First-principles data

Ca2Pb (Pnma), Sb on Pb's site, in the growth that favours it most; r2SCAN with HSE06 band edges (remark: further charges may be stable); E_f(q = +1, E_F = E_VBM): 0.04 eV; E_f(q = 0, E_F = E_VBM): 0.39 eV
RbBaVSe4 (P2_1/m, #11); r2SCAN+rVV10; Rb-site V_zz: -1.35 ×10²¹ V/m²; rubidium electric field gradient (EFG) asymmetry parameter: 0.80; absolute value of eQV_zz/h at the rubidium nucleus: 4.34 MHz; highest nuclear quadrupole resonance frequency of rubidium: 2.39 MHz; Ba-site V_zz: 5.90 ×10²¹ V/m²; barium electric field gradient (EFG) asymmetry parameter: 0.99
Y2Ag5 (Ibam, #72); r²SCAN; hyperbolic window width: 0.00 eV; mean imaginary part of the interband dielectric function from 800 to 2500 nm: 40
Ca2In (Pnma, #62), neutral calcium monovacancy, Ca-rich chemical potential, lattice site 4c, frac. coords. [0.03, 0.25, 0.2]; r²SCAN; E_f (unrelaxed): 2.08 eV
Pd8InAl2 (C2/m, #12); r²SCAN; formation energy from the elements: -0.62 eV/atom
Ti3V2Zn (P4/mmm); r²SCAN; formation energy from the elements: -0.13 eV/atom
Fr2NaHgF6 (Fm-3m, #225); r²SCAN; Hg 5d projected DOS at the Fermi level (states/eV per Hg atom): 1.87; F 2p projected DOS at the Fermi level (states/eV per F atom): 0.77
α-Ga4GeO8 (C2/m, #12), germanium self-interstitial; r2SCAN with HSE06 band edges (remark: further charges may be stable); E(4+/2+) - E_VBM: 2.28 eV; E_CBM - E(4+/2+): 1.97 eV; E(2+/0) - E_VBM: 3.84 eV; E_CBM - E(2+/0): 0.41 eV
SrNi2(PO4)2 (P-1, #2); r2SCAN+U; incompressibility: 90 GPa
La2IrAu(001) slab (P2_1/m, #11); r²SCAN; surface formation energy: 0.89 J m⁻²
RbV(SO4)2 (P-3, #147); r2SCAN+U; average partial charge on rubidium by Bader partitioning: 0.92 e; average partial charge on vanadium by Bader partitioning: 2.08 e; average partial charge on sulfur by Bader partitioning: 4.10 e; average partial charge on oxygen by Bader partitioning: -1.40 e
Ca3In2As4 (C2/m, #12); HSE06; formation energy from the elements: -0.86 eV/atom
PdSe6I2 (P-1, #2), freestanding sheet, 2-layer stack; r2SCAN+D3(BJ)-ATM; cleaving energy: 0.32 J m⁻²
Ag2HgO2 (P4_32_12, #96); r²SCAN; shear modulus μ: 14.1 GPa; tensile modulus: 38.9 GPa; Poisson's ratio σ: 0.38; crystal density: 9.19 g/cm³; modulus of hydrostatic compression: 49.3 GPa; elastic anisotropy index Aᵁ: 0.68
LiNbO3-type lithium tantalate; r²SCAN (remark: signs depend on the cell's orientation); Pockels coefficient r33: 25.1 pm/V; Pockels coefficient r51: 10.8 pm/V; Pockels coefficient r13: 7.39 pm/V; Pockels coefficient r22: 2.24 pm/V
baddeleyite (zirconia), chlorine–silicon complex (Cl_{O}–Si_{Zr}); HSE06; μ_spin(q = +1): 0 Bohr magnetons; μ_spin(q = -1): 0 Bohr magnetons
CaZnZr2N4 (Cmcm, #63); r2SCAN shifted to the HSE06 gap; long-wavelength refractive index: 2.78; ε_∞: 7.72; index of refraction n for 589 nm light: 3.16; long-wavelength Δn: 0.145; Δn(589 nm): 0.428; photon energy hν at the 1 per micron onset of direct absorption: 1.94 eV
Ce2AcCuN4 (Cmcm, #63); r²SCAN; E above hull: 0.0 meV atom⁻¹; cohesion energy: 5.63 eV/atom; crystal density: 8.41 g/cm³; heat of formation with spin-orbit effects included: -1.313 eV/atom
La2RhPd (P21/m); r²SCAN (remark: metallic, and in good metals electrons carry most of the heat); bulk modulus divided by modulus of rigidity: 3.95; longitudinal sound velocity: 3.46 km s⁻¹; transverse speed of sound: 1.51 km s⁻¹; average elastic wave velocity v_m: 1.70 km s⁻¹; Debye characteristic temperature: 174 K; glass limit of κ_lat: 0.43 W m⁻¹ K⁻¹
Sr3CaO4 (Pm-3m, #221); Boltzmann equation in r2SCAN+rVV10; mean relative phonon linewidth at 300 K (dispersion-corrected r2SCAN): 17.9 %
HfAuAl (F-43m, #216); WC; calculated VBM–CBM gap: 0.62 eV
BiGaSe3 (Ama2, #40); r2SCAN and r2SCAN+rVV10; wavenumber of the highest-lying longitudinal polar phonon: 291 cm⁻¹
BaPtCl6 (C2/c), F on Cl's site, site 8f at 0.2 0.49 0.5, in equilibrium with the phases into which the crystal would decompose; r2SCAN+rVV10 with HSE06 band edges (remark: further charges may be stable); defect formation enthalpy with the Fermi energy at midgap: 0.67 eV
CaIn2O4 (calcium indate) (Fd-3m, #227); r²SCAN; nearest-neighbour bond length d(In–O): 2.20 Å; nearest-neighbour bond length d(Ca–O): 2.23 Å